{"compound": "cubic barium difluoride", "space_group": "Fm-3m, cubic", "method": "B3LYP", "TO phonon frequency at Γ [cm-1]": 170, "experiment": "zone-centre TO phonon = 184 cm⁻¹ (fluorite, F1u mode, infrared)"}
{"compound": "ZnCo2O4", "space_group": "Fd-3m", "method": "RPBE", "remark": "the highest polar mode's", "TO phonon frequency at Γ [cm-1]": 591}